Calculated properties

Task: estimate the r²SCAN result for IrPtSb4 (P21/c, monoclinic).
Answer: volume of the conventional unit cell 271.6 Å³ and number of atoms in the cell 12

Q: What does r²SCAN give for Hf2ZrWN4 (P3m1, trigonal)?
A: The volume of the conventional unit cell is 90.40 Å³, the number of formula units Z is 1 and the volume per atom is 11.30 Å³.

Q: What does r²SCAN give for BaGaGe (P-6m2, hexagonal)?
A: The volume of the conventional unit cell (3 atoms) is 83.10 Å³.

Q: What does r²SCAN give for Nb2ReRu3Ge2 (Pn-3m, cubic)?
A: The volume of the conventional unit cell (16 atoms) is 236.3 Å³.

Task: estimate the GGA-PBEsol result for CsRbPdBr3Cl3 (C2, monoclinic).
Answer: volume of the conventional unit cell 535.3 Å³ and number of formula units Z 2

Q: What does r²SCAN give for BaGaF5 (P212121, orthorhombic)?
A: The volume of the conventional unit cell (28 atoms) is 390.3 Å³.

Task: estimate the r²SCAN result for VCrRu (P3m1).
Answer: volume of the conventional unit cell (6 atoms) 79.50 Å³ and volume per atom 13.25 Å³

Q: What does HSE06+D3 give for MgSbSe2I (P21/m, monoclinic)?
A: The volume of the conventional unit cell (Z = 2) is 281.4 Å³.

Q: What does GGA-PBEsol give for CoNi4Zn2Si8 (R-3m)?
A: The volume of the conventional unit cell (hexagonal axes, Z = 3) is 587.2 Å³ and the volume per atom is 13.05 Å³.

Q: What does r²SCAN+rVV10 give for In2GeTe4 (P1, triclinic)?
A: The volume of the conventional unit cell is 2099 Å³ and the number of formula units Z is 9.

Q: What does optB88-vdW give for CdInI3 (Pmma, orthorhombic)?
A: The volume of the conventional unit cell (Z = 2) is 398.1 Å³ and the volume per atom is 39.81 Å³.

Task: estimate the HSE06+D3 result for Zr3Ni3Sb4 (I-43d).
Answer: volume of the conventional unit cell (40 atoms) 704.0 Å³ and volume per atom 17.60 Å³

Q: What does r²SCAN give for Cu3GaS4 (I-42m, tetragonal)?
A: The volume of the conventional unit cell (16 atoms) is 287.0 Å³.

Q: What does AM05 give for AlMo7 (P4/mmm, tetragonal)?
A: The volume of the conventional unit cell is 121.0 Å³ and the number of atoms in the cell is 8.

Q: What does rev-vdW-DF2 give for HfTeSCl2 (Cm, monoclinic)?
A: The volume of the conventional unit cell (20 atoms) is 504.6 Å³.

Q: What does GGA-PBEsol give for TiAu4Al3 (P4/mmm, tetragonal)?
A: The volume of the conventional unit cell (8 atoms) is 128.5 Å³.

Q: What does r²SCAN+D3(BJ) give for Hf4VS8Se2 (Cm, monoclinic)?
A: The volume of the conventional unit cell is 664.1 Å³ and the number of formula units Z is 2.

Task: estimate the r²SCAN result for YInAlN3 (Imm2).
Answer: volume of the conventional unit cell 143.7 Å³, number of atoms in the cell 12 and volume per atom 11.97 Å³

Task: estimate the MACE-MPA-0 (machine-learned potential) result for BaSrHf2O6 (Pmm2, orthorhombic).
Answer: volume of the conventional unit cell 145.3 Å³ and number of atoms in the cell 10

Task: estimate the MS-B86bl result for KAsF6 (R-3).
Answer: volume of the conventional unit cell (hexagonal axes, 24 atoms) 404.2 Å³

Task: estimate the HSE result for SrSnH6 (Fm-3m).
Answer: volume of the conventional unit cell 600.2 Å³ and number of formula units Z 4

Q: What does r²SCAN give for Mg4RhPd (I422, tetragonal)?
A: The volume of the conventional unit cell (12 atoms) is 223.1 Å³ and the volume per atom is 18.59 Å³.

Task: estimate the r²SCAN result for rock-salt CaSe (Fm-3m).
Answer: volume of the conventional unit cell 209.8 Å³, number of atoms in the cell 8 and volume per atom 26.23 Å³

Task: estimate the r²SCAN result for half-Heusler LuPdBi (F-43m).
Answer: volume of the conventional unit cell 288.2 Å³ and number of atoms in the cell 12